We ran PBEsol on marcasite-type osmium diantimonide and found that its polycrystalline shear modulus in the Voigt-Reuss-Hill approximation is 94.55 GPa, its modulus of elasticity (Hill average) is 232.8 GPa, its Hill-averaged Poisson ratio is 0.231, its longitudinal sound velocity v$_{l}$ (polycrystalline) is 4.895 km/s and its polycrystalline transverse sound velocity is 2.895 km/s.

When Pb3Sn in P63/mmc is calculated with PBEsol with the coupling to phonons, the Sommerfeld coefficient is 11.41 mJ/(mol K²).

We ran HSE12 on TaScC$_{2}$ in R-3m (using the YTaC$_{2}$ cell parameters) and found that its theoretical band gap is 0.00 eV.

When Pr$_{2}$LiCsS$_{4}$ in Cmcm is calculated with r²SCAN+rVV10 shifted to the HSE06 gap (remark: 4f levels left out), the theoretical onset–gap separation (E$_{onset}$ − E$_{gap}$) is 0.44 eV, the direct absorption edge (α = 10 μm⁻¹) is 3.46 eV, the α$_{direct}$ at λ = 589 nm is 0.00 per μm and the ideal solar cell efficiency η (thickness L = 0.5 μm, direct absorption) is 3.7 %.